SrAlH5 [Pbcm], electrons
functional: HSE06 with spin–orbit coupling
S at carrier concentration 1e+18 cm⁻³ and T = 600 K: -548 μV/K
S at carrier concentration 1e+19 cm⁻³ and T = 600 K: -351 μV/K
S at carrier concentration 1e+20 cm⁻³ and T = 600 K: -167 μV/K
S at carrier concentration 1e+21 cm⁻³ and T = 600 K: -52 μV/K

Ag6MgF8 [R-3], holes
functional: r2SCAN with spin–orbit coupling
remark: The undoped crystal's own electrons and holes change the coefficient by 10 μV/K or more up to 10¹⁸ per cm³ at 600 K and up to 10²⁰ at 900 K, and the second set's often at heavier doping and lower temperature too. Those values, of which some even have their sign reversed, hang on the gap, and on giving electrons and holes the same relaxation time. r2SCAN usually makes a gap too narrow. HSE06 gives these bands a gap of 2.28 eV; The holes are so heavy that they may hop rather than move in bands, which the calculation assumes
S at carrier concentration 1e+18 cm⁻³ and T = 600 K: 614 μV/K
S at carrier concentration 1e+19 cm⁻³ and T = 600 K: 693 μV/K
S at carrier concentration 1e+20 cm⁻³ and T = 600 K: 498 μV/K
S at carrier concentration 1e+21 cm⁻³ and T = 600 K: 299 μV/K

AgAuIn2O4 [P-6m2], holes
functional: r2SCAN with spin–orbit coupling
remark: The undoped crystal's own electrons and holes change the coefficient by 10 μV/K or more up to 10²⁰ per cm³ at 300 K, up to 10²¹ at 600 K and up to 10²¹ at 900 K, and the second set's often at heavier doping and lower temperature too. Those values hang on the overlap, and on giving electrons and holes the same relaxation time. r2SCAN can close a real gap. HSE06 gives these bands a gap of 0.59 eV
S at carrier concentration 1e+18 cm⁻³ and T = 600 K: 36 μV/K
S at carrier concentration 1e+19 cm⁻³ and T = 600 K: 41 μV/K
S at carrier concentration 1e+20 cm⁻³ and T = 600 K: 80 μV/K
S at carrier concentration 1e+21 cm⁻³ and T = 600 K: 122 μV/K

Cu₃Ta₇O₁₉ [P6₃/m], n-type carriers
functional: r2SCAN with spin–orbit coupling
S at carrier concentration 1e+18 cm⁻³ and T = 600 K: -649 μV/K
S at carrier concentration 1e+19 cm⁻³ and T = 600 K: -451 μV/K
S at carrier concentration 1e+20 cm⁻³ and T = 600 K: -255 μV/K
S at carrier concentration 1e+21 cm⁻³ and T = 600 K: -68 μV/K